When N vacancy in CaMg2N2 [P-3m1] is calculated with r2SCAN with HSE06 band edges, the 300 K emission peak width (FWHM) for capture of a CBM electron by the +2 charge state is 0.49 eV.

We ran r2SCAN+rVV10 with HSE06 band edges on a lithium monovacancy in monoclinic lithium aluminum amide [P21/c, monoclinic] (remark: further charges may be stable) and found that its 300 K emission peak width (FWHM) for capture of a CBM electron by the 0 charge state is 0.77 eV.

We ran HSE06 on a gallium monovacancy in monoclinic ordered Sc0.25Ga0.75N [Cm, monoclinic] (2a position with (x, y, z) = (0.5, 0, 0.49)) (remark: further charges may be stable) and found that its FWHM at room temperature of the luminescence from hole capture by a centre of charge -2 is 0.46 eV.

When interstitial Mg in Mg3TeSe2 [Cc] is calculated with r2SCAN+rVV10 with HSE06 band edges (remark: further charges may be stable), the FWHM at room temperature of the luminescence from hole capture by a centre of charge +1 is 0.43 eV.